1. Al<sub>6</sub>Ge<sub>5</sub>(10-11) [R-3c] covered by BiNbO<sub>4</sub>(010) [Pnna]: r2SCAN+rVV10 with HSE06 band edges valence-band edge of BiNbO<sub>4</sub> above that of Al<sub>6</sub>Ge<sub>5</sub> -2.93 eV